Computed values

## amorphous As34Ge15Se51
r2SCAN+rVV10 results
remark: a learned potential made the glass; this method failed its lab check; its conductivities tend to be low
κ_AF at 300 K: 0.150 W/(m·K)
thermal diffusivity at 300 K: 0.111 mm²/s

## Na2GaCrF8 (#65)
r2SCAN+U results
magnetization: 0.23 T

## Zr2NiIr (#11)
r2SCAN meta-GGA results
400–700 nm absorption cross section per volume of a sphere in water in the small-particle limit: 14 μm²/μm³
700–1350 nm absorption cross section per volume of a sphere in water in the small-particle limit: 4.6 μm²/μm³

## Tl4VBr7 (#12)
HSE06 hybrid DFT results
calculated band-gap energy: 1.61 eV

## SrIrFe (#74)
SevenNet-0 (machine-learned potential) results
formation energy: 0.02 eV per atom

## LaNiSb (#187)
r2SCAN meta-GGA results
partial DOS of La 5d states at E_F per eV and La atom: 0.83
partial DOS of La 4f states at E_F per eV and La atom: 0.053
partial DOS of Ni 3d states at E_F per eV and Ni atom: 0.23
partial DOS of Sb 5s states at E_F per eV and Sb atom: 0.007
partial DOS of Sb 5p states at E_F per eV and Sb atom: 0.19

## FeCo2Pt9 (#123)
r2SCAN meta-GGA results
partial DOS of Fe 3d states at E_F per eV and Fe atom: 0.53
partial DOS of Co 3d states at E_F per eV and Co atom: 0.50
partial DOS of Pt 5d states at E_F per eV and Pt atom: 0.69

## Y2TiO5(O2) (#2)
r2SCAN+rVV10 results
ρ: 4.08 g/cm³
ΔE vs. competing phases: 27 meV/atom
cohesive energy (E_coh): 6.38 eV per atom

## Ni6Au2NS (#166)
r2SCAN meta-GGA results
ω_p: 2.91 eV
root-mean-square Fermi velocity: 2.27 ×10⁵ m/s
ρλ: 14.6 ×10⁻¹⁶ Ω m²
minimum plasma energy ħω_p: 2.42 eV
Drude plasma energy (maximum over directions): 3.13 eV
ρ × λ (best axis): 12.5 ×10⁻¹⁶ Ω m²

## BaBi (#194)
r2SCAN+rVV10 results
formation energy: -1.07 eV per atom

## Ca4MnO5 (#87)
r2SCAN+U results
bulk modulus B: 123 GPa

## cotunnite-type BaH2
r2SCAN meta-GGA results
average QTAIM atomic volume of Ba: 27.7 Å³
average QTAIM atomic volume of H: 13.9 Å³

## LiCo(PO4)F (#2)
r2SCAN+U results
energy above the convex hull: 18 meV/atom
ρ: 3.50 g/cm³

## LaYZn2As2O2 (#99)
r2SCAN meta-GGA results
elastic modulus c11: 183 GPa
elastic modulus c12: 36.2 GPa
elastic modulus c13: 43.7 GPa
elastic modulus c33: 109 GPa
elastic modulus c44: 17.0 GPa
elastic modulus c66: 44.7 GPa

## Cs2CeTe3O12 (#166)
r2SCAN + spin-orbit coupling results
valence-band spin splitting Δ_v: 0.00 meV
valence-band spin-splitting constant: 0.00 eV Å
conduction-band spin splitting: 0.00 meV
spin-splitting strength α in the conduction band: 0.00 eV Å

## K4AgCu3F12 (Im-3m)
r2SCAN meta-GGA results
energy above the convex hull: 4 meV/atom
cohesive energy (E_coh): 3.74 eV per atom
ρ: 4.08 g/cm³